Calculated properties

Compound	Method	Remark	Result
MgSiAs2(001) on top of Ba2SnO4(001)	r2SCAN+rVV10	-	work of separation 0.88 J/m²; shortest distance across 1.98 Å; interface dipole 4.02 eV
P42/mnm IrO2(100) on Fd-3m Ca2Ta2O7(110)	r2SCAN+rVV10	this method failed a lab check: work of separation	work of separation 1.09 J/m²
Hf(0001) on top of FePt(101)	r2SCAN+rVV10	-	work of separation 4.77 J/m²; shortest distance across 2.65 Å; contact potential -0.10 eV
NbSe2(0001) on top of ZnP2(001)	r2SCAN+rVV10	this method failed a lab check: work of separation	work of separation 0.465 J/m²
BaS(100) on top of Te2O5(001)	r2SCAN+rVV10	-	work of separation 0.71 J/m²; shortest distance across 2.53 Å; interface dipole -1.33 eV
CuAu(101) in contact with TaB(101)	r2SCAN+rVV10	-	work of separation 3.24 J/m²; work of adhesion (at most twice the metal's surface energy) 2.81 J/m²; contact angle 0 degrees; spacing 1.66 Å
P4/mmm SrNb4O6(001) on I41/amd ZrSiO4(110)	r2SCAN+rVV10	this method failed a lab check: work of separation	work of separation 0.797 J/m²
LiPd(10-11) on top of KO(110), fit 3	r2SCAN+rVV10	this method failed a lab check: work of separation	work of separation 0.809 J/m²
Mo2N(100) on top of SrO(100)	r2SCAN+rVV10	this method failed a lab check: work of separation	work of separation 0.875 J/m²
Si2CN4(100) on top of MgCO3(10-14)	r2SCAN+rVV10	-	work of separation 0.83 J/m²; shortest distance across 1.76 Å; interface dipole 1.49 eV
Ru(10-10) on top of CoAl(110)	r2SCAN+rVV10	-	work of separation 4.60 J/m²; shortest distance across 2.34 Å; contact potential -0.14 eV
MgCl2(0001) on top of Na2PtO2(011), fit 2	r2SCAN+rVV10	-	work of separation 0.242 J/m²; shortest distance across 2.92 Å; interface dipole -0.0458 eV
NbPd3(001) on top of CaZnF4(001)	r2SCAN+rVV10	this method failed a lab check: work of separation	work of separation 2.01 J/m²
SrF2(111) on top of SrV2O6(100), fit 2	r2SCAN+rVV10	-	work of separation 0.159 J/m²; shortest distance across 2.62 Å; interface dipole 0.301 eV
Pbcm CaNb2O4(010) on P63mc ZnO(11-20)	r2SCAN+rVV10	-	work of separation 1.64 J/m²; shortest distance across 2.08 Å; interface dipole -2.12 eV
KCuO2(010) on top of cubic GeTe(100)	r2SCAN+rVV10	-	work of separation 0.20 J/m²; shortest distance across 3.47 Å; interface dipole -1.03 eV
Fm-3m HoTe(100) on P21/m V2O5(001)	r2SCAN+rVV10	this method failed a lab check: work of separation	work of separation 3.09 J/m²
SrMg2As2(10-11) on top of BaMoO4(101)	r2SCAN+rVV10	-	work of separation 0.62 J/m²; shortest distance across 1.99 Å; interface dipole 1.40 eV
Ir(001) in contact with Ti-ended Ti2SnC(0001)	r2SCAN+rVV10	this method failed its lab check	work of separation 6.95 J/m²; work of adhesion (at most twice the metal's surface energy) 6.95 J/m²; contact angle 17 degrees
InGaN2(010) [wurtzite (10-10)] on top of Tm2O2S(0001)	r2SCAN+rVV10	-	work of separation 1.35 J/m²; shortest distance across 2.24 Å; interface dipole 0.37 eV
NiO(100) on top of Pb2ZrTiO6(110) [perovskite (100)]	r2SCAN+rVV10	-	work of separation 2.30 J/m²; shortest distance across 2.10 Å; interface dipole 0.58 eV
PtGe2(110) on top of ScRh3(100)	r2SCAN+rVV10	-	work of separation 3.86 J/m²; shortest distance across 2.33 Å; contact potential -0.524 eV
HoMg(100) on top of hexagonal MoS2(0001)	r2SCAN+rVV10	this method failed a lab check: work of separation	work of separation 1.82 J/m²
ZnO(11-20) on top of Ba3MgNb2O9(0001)	r2SCAN+rVV10	-	work of separation 1.37 J/m²; shortest distance across 2.06 Å; interface dipole 3.07 eV
CaSe(100) on top of monoclinic Ga2O3(100)	r2SCAN+rVV10	-	work of separation 0.443 J/m²; shortest distance across 2.74 Å; interface dipole 0.113 eV
Li2O(111) on top of 4H SiC(11-20)	r2SCAN+rVV10	-	work of separation 1.66 J/m²; shortest distance across 1.66 Å; interface dipole -2.75 eV
SrTiO3(110) on top of CuBSe2(101), fit 2	r2SCAN+rVV10	-	work of separation 1.01 J/m²; shortest distance across 1.33 Å; interface dipole -1.35 eV
RbO(001) on top of LaYO3(001), fit 2	r2SCAN+rVV10	-	work of separation 0.250 J/m²; shortest distance across 3.00 Å; interface dipole -0.515 eV
ScPt(110) on top of ZnGeN2(010)	r2SCAN+rVV10	this method failed a lab check: work of separation	work of separation 3.28 J/m²
BaAu2O4(100) on top of NaO(0001)	r2SCAN+rVV10	-	work of separation 1.94 J/m²; shortest distance across 2.01 Å; interface dipole 2.07 eV
Zr3Al3C5(0001) on top of SmRh(111)	r2SCAN+rVV10	-	work of separation 3.06 J/m²; shortest distance across 2.43 Å; contact potential -0.58 eV
CeO2(110) on top of HgCdTe2(100) [zincblende (110)]	r2SCAN+rVV10	-	work of separation 0.51 J/m²; shortest distance across 2.22 Å; interface dipole -1.75 eV